Computed values

[r2SCAN+U shifted to the HSE06 gap] Ni3Sr4O9 (No. 150): refractive index for 589 nm light polarised normal to the c axis = 2.31, refractive index at 589 nm for light polarized along c = 2.51
[r2SCAN shifted to the HSE06 gap] Na4CuPd3O8 (C2/m): n(589 nm) at 29° from the a axis = 2.27, refractive index along the b axis at 589 nm = 2.70, refractive index (589 nm, 58° from c) = 2.98
[r2SCAN+rVV10 shifted to the HSE06 gap] C7H4BrNO3 (No. 14): real part of the refractive index for E ∥ a at 589 nm = 1.79, refractive index along the b axis at 589 nm = 1.93, refractive index along c* at a wavelength of 589 nm = 2.07
[r2SCAN+rVV10 shifted to the HSE06 gap] CrRbP2Se4S3 (No. 5): refractive index at 589 nm for light polarized nearly perpendicular to the ab plane = 2.46, refractive index along the b axis at 589 nm = 2.69, n(589 nm) at 3° from the a axis = 2.70